| Formula | Space group | Functional | Remark | ΔHf [eV atom⁻¹] |
|---|---|---|---|---|
| Sr2YAu2 | P4/mbm | DFT (r2SCAN) | - | -0.64 |
| La₈P₄Se₃ | C2/m | DFT-PBEsol | - | -1.67 |
| InAsTe₃ | R3m | DFT (r2SCAN) | - | -0.17 |
| palladium hydride PdH | Fm-3m | hybrid DFT (HSE06) | - | -0.13 |
| potassium tantalum sulfide K₃TaS₄ | I-43m | DFT (r2SCAN) | - | -1.48 |
| intermetallic Pd₂PtAg₆ | C2/m | DFT (r2SCAN) | - | -0.05 |
| KTaO2 | P63/mmc | DFT-PBEsol | - | -2.19 |
| CaIrGa6 | P4/mmm | MS-PBEl | - | -0.42 |
| RbNa₂Li₉Si₁₂O₃₀ | C2/m | r2SCAN+rVV10 | - | -2.81 |
| Na₆H₄IBr | C2/m | DFT-PBEsol | - | -0.57 |
| C₁₃H₁₁ClF₂N₂O₃ | P-1 | r2SCAN+rVV10 | - | -0.34 |
| CsTl2NbTe4 | I-42m | PET-OMat-S+D3(BJ) (machine-learned potential) | - | -0.43 |
| platinum aluminum oxide PtAlO₄ | Cmmm | hybrid DFT (HSE06) | doubtful: it includes the strain energy of another functional's geometry | -1.41 |
| SrFePuN3 | P21/m | DFT (r2SCAN) | - | -0.92 |
| K₂HfCl₄Br₂ | I4/m | DFT-PBEsol | - | -1.93 |
| K₂SnSi₃As₆ | C2/c | DFT (r2SCAN) | - | -0.32 |